Computed values

We ran r2SCAN on Na3LiTc2O6 (C2/m) and found that its shortest Tc–O distance is 2.04 angstrom, its shortest Li–O distance is 2.14 angstrom and its shortest Na–O distance is 2.29 angstrom.
When CaCoSi₂ (#166) is calculated with r2SCAN, the shortest Co–Si distance is 2.31 angstrom and the shortest Ca–Si distance is 3.03 angstrom.
When Rb2HgI2Cl2 (P21/m) is calculated with r2SCAN+rVV10, the shortest Hg–Cl distance is 2.63 angstrom, the shortest Hg–I distance is 2.71 angstrom and the shortest Rb–Cl distance is 3.26 angstrom.
When MgPdAgAu (#216) is calculated with r2SCAN, the shortest Mg–Au distance is 2.79 angstrom, the shortest Mg–Pd distance is 2.79 angstrom and the shortest Pd–Ag distance is 2.79 angstrom.
When C₁₀H₅Ag₂N₃O₄ (#9) is calculated with r2SCAN+rVV10, the shortest Ag–O distance is 2.14 angstrom.
When Ni2RhTe2 (P21/m) is calculated with r2SCAN, the nearest-neighbour spacing d(Ni–Ni) is 2.54 angstrom, the shortest Ni–Te distance is 2.57 angstrom and the shortest Rh–Te distance is 2.59 angstrom.
We ran r2SCAN+rVV10 on Cs₂NaAs₇ (#14) and found that its nearest-neighbour spacing d(As–As) is 2.35 angstrom, its shortest Na–As distance is 2.96 angstrom and its shortest Cs–As distance is 3.60 angstrom.
We ran r2SCAN+U on Mn₂Sn(PO₄)₃ (#167) and found that its shortest P–O distance is 1.50 angstrom, its shortest Mn–O distance is 1.98 angstrom and its shortest Sn–O distance is 2.10 angstrom.
When CoPd₈Zn₂ (#12) is calculated with r2SCAN, the shortest Pd–Zn distance is 2.59 angstrom and the shortest Co–Pd distance is 2.60 angstrom.
We ran r2SCAN+U on AgCu(SO₄)₂ (#148) and found that its shortest S–O distance is 1.46 angstrom, its shortest Cu–O distance is 1.99 angstrom and its shortest Ag–O distance is 2.73 angstrom.
When FeCo14Ga (Cmmm) is calculated with r2SCAN, the nearest-neighbour spacing d(Co–Co) is 2.40 angstrom, the shortest Co–Ga distance is 2.44 angstrom and the shortest Fe–Co distance is 2.44 angstrom.
We ran r2SCAN+rVV10 on Sn3GeTe4 (R3m) and found that its shortest Ge–Te distance is 2.84 angstrom and its shortest Sn–Te distance is 3.05 angstrom.